First-principles data

C2H12Br4HgN6 (C2/c) / r²SCAN+rVV10 shifted to the HSE06 gap / refractive index at 589 nm (at 50° from a): 1.78 / refractive index at 589 nm (along b): 1.84 / refractive index at 589 nm (at 27° from c): 1.85
TiEuSbO6 (P312) / r²SCAN shifted to the HSE06 gap / refractive index at 589 nm (across c): 2.06 / refractive index at 589 nm (along c): 2.02
AuAsTe2 (P2) / r²SCAN+rVV10 shifted to the HSE06 gap / refractive index at 589 nm (perpendicular to the bc plane): 4.39 / refractive index at 589 nm (along b): 5.09 / refractive index at 589 nm (along c): 5.63
gold scandium oxide AuScO2 (P63/mmc) / r²SCAN shifted to the HSE06 gap / refractive index at 589 nm (across c): 2.80 / refractive index at 589 nm (along c): 2.41
UCl2F2 (C2/m) / r²SCAN+rVV10 shifted to the HSE06 gap / refractive index at 589 nm (at 35° from c): 1.69 / refractive index at 589 nm (at 44° from a): 1.75 / refractive index at 589 nm (along b): 1.87
rubidium radium niobium sulfide RbRaNbS4 (P21/m) / r²SCAN+rVV10 shifted to the HSE06 gap / refractive index at 589 nm (nearly perpendicular to the ab plane): 2.25 / refractive index at 589 nm (along b): 2.31 / refractive index at 589 nm (at 7° from a): 2.34
sodium thallium aluminum fluoride NaTl2Al3F12 (R-3m) / r²SCAN shifted to the HSE06 gap + spin-orbit coupling / refractive index at 589 nm (across c): 1.57 / refractive index at 589 nm (along c): 1.56
calcium yttrium iridium oxide CaY2IrO6 (P21/c) / r²SCAN shifted to the HSE06 gap / refractive index at 589 nm (at 30° from c): 1.93 / refractive index at 589 nm (at 32° from b): 2.06 / refractive index at 589 nm (nearly perpendicular to the bc plane): 2.18